First-principles data

Li3AgAu2At6 (space group P31m); PET-MAD-S 1.6 (machine-learned potential); unit cell volume 450.8 Å³; number of atoms in the cell 12; volume per atom 37.57 Å³
LiScAuGa (space group F-43m); LDA; volume of the unit cell (Z = 4) 247.5 Å³; volume per atom 15.47 Å³
LiV$_3$O$_4$ (lithium vanadium oxide) (space group C2/m); r2SCAN+U; unit cell volume 148.5 Å³; number of atoms in the cell 16
Rh-Al compound RhAl$_3$ (space group Pm$\bar{3}$n); GGA-PBEsol; cell volume 115.5 Å³; number of formula units Z 2
orthorhombic Ag3UCl8 (space group C222, No. 21); r2SCAN+U; volume of the unit cell 687.1 Å³; number of formula units Z 2
HfMoS$_4$ (hafnium molybdenum sulfide) (space group Cm); r2SCAN+D3(BJ); unit cell volume (12 atoms) 236.3 Å³
Zr-Ni-Al compound ZrNi$_2$Al$_3$ (space group P6/mmm); GGA-PBE; conventional cell volume 89.34 Å³; number of atoms in the cell 6
Ag-In compound Ag$_3$In$_2$ (space group Fddd); SevenNet-l3i5 (machine-learned potential); unit-cell volume 831.7 Å³; number of atoms in the cell 40; volume per atom 20.79 Å³